First-principles data

| compound | theory | result |
|---|---|---|
| Pm-3m LuMg(100) on R-3c Al2O3(11-23) | r2SCAN+rVV10 | shortest distance across the interface 2.21 angstrom; interface dipole 0.60 eV |
| film of Ti4O5 (001) (I4/m) on niobium phosphide (001) (I41md) | r2SCAN+rVV10 | shortest distance across the interface 2.31 angstrom |
| P63/mmc Er(0001) on R-3 ZnSnF6(01-12) | r2SCAN+rVV10 | shortest distance across the interface 2.10 angstrom; interface dipole -2.46 eV |
| film of copper indium sulfide (101) (I-42d) on silica (110) (I-42d) | r2SCAN+rVV10 | shortest distance across the interface 1.99 angstrom |
| film of ruthenium dioxide (100) (P42/mnm) on KTbS2 (10-14) (R-3m) | r2SCAN+rVV10 | shortest distance across the interface 2.16 angstrom; interface dipole 1.35 eV |
| film of carbon (0001) (P63/mmc) on lanthanum oxide (0001) (P-3m1) | r2SCAN+rVV10 | shortest distance across the interface 3.15 angstrom; interface dipole -0.359 eV |
| film of Ni3Sn4 (100) (C2/m) on barium hydride (100) (Pnma) | r2SCAN+rVV10 | shortest distance across the interface 1.55 angstrom |
| Pm-3m SrMg(111) on Pa-3 MgTe2(100) | r2SCAN+rVV10 | shortest distance across the interface 2.85 angstrom; interface dipole -1.98 eV |